DFT results

Rb2AgVSe4 in P4_2/nnm by the Bethe-Salpeter equation (on r2SCAN's bands) -> S_1 exciton binding energy (BSE) 0.489 eV, energy offset ΔE of the lowest optically bright exciton from the lowest singlet state 96 meV, E(first non-dark singlet) − E(S_1) 96 meV, total oscillator strength density of the lowest-lying bright exciton 1.22 per nm³, oscillator strength of the first bright exciton along its strongest polarization direction 1.8 per nm³, E(S_1) − E(T_1) 66.8 meV
PbHfO3 in R-3, gap: HSE06 by the Bethe-Salpeter equation (on r2SCAN's bands) -> S_1 exciton binding energy (BSE) 0.686 eV, energy offset ΔE of the lowest optically bright exciton from the lowest singlet state 0.000 meV, E(first non-dark singlet) − E(S_1) 0.000 meV, total oscillator strength density of the lowest-lying bright exciton 6.22 per nm³, oscillator strength of the first bright exciton along its strongest polarization direction 9.3 per nm³, E(S_1) − E(T_1) 374.7 meV